Calculations on GaSbAs₂ (R3̄m, #166) (at the lattice parameters of GaAlAs₂) with SOGGA yield an in-plane ρλ product of 8.972 10⁻¹⁶ Ω m² and a ρλ along the c-axis of 8.092 10⁻¹⁶ Ω m².
With r²SCAN, we obtain for Au₂NiIn (I4̄m2, #119) an in-plane ρλ product of 11.57 10⁻¹⁶ Ω m² and a ρλ along the c-axis of 7.737 10⁻¹⁶ Ω m².
With LDA, we obtain for Mo (ε_[001] = -1.5%, uniaxial) an in-plane ρλ product of 5.965 10⁻¹⁶ Ω m² and a ρλ along the c-axis of 5.818 10⁻¹⁶ Ω m².